1T-NbS2 [P-3m1] by DFT-r2SCAN → density of states N(E) averaged over approximately E_F ± 0.2 eV 0.606 states/eV per atom, Fermi-surface average of v_F 4.476 10⁵ m/s
TiCr2Ni9 intermetallic [P4/mmm] by DFT-PBEsol → mass density 8.64 g/cm3, energy above the convex hull of competing phases 38 meV per atom, density of states at the Fermi level 0.75 per eV per atom
Sr3Cu2Si3 [Amm2] by isotropic Eliashberg theory in PBEsol → isotropic Eliashberg T_c 1.6 K
La3AgZn2 intermetallic [P4/mmm] by DFT-r2SCAN → number of 3d electrons per zinc atom in filled states 9.9, occupied Zn 3d band center relative to the Fermi level -7.12 eV
zincblende Si0.5Ge0.5 [F-43m], B-Ga pair (B_{Ge}–Ga_{Si}), an ordered alloy by DFT-HSE06 → binding energy E_b for E_F at the VBM (> 0 is attractive) -0.36 eV, binding energy E_b for E_F at midgap (> 0 is attractive) -0.36 eV, binding energy E_b for E_F at the CBM (> 0 is attractive) -0.36 eV, binding energy E_b for neutral defects (> 0 is attractive) -0.36 eV
Cs4Ta3NbO12 (cesium tantalum niobium oxide) [Im-3m] by DFT-PBEsol → volume 13.7 Å³ per atom
LuNi2Si2 (lutetium nickel silicide) [I4/mmm] by DFT-PBEsol → volume 14.1 Å³ per atom
In3PS3 [Cm], on the lattice of In3AsS3 by M06-SX → calculated E_g^dir 1.651 eV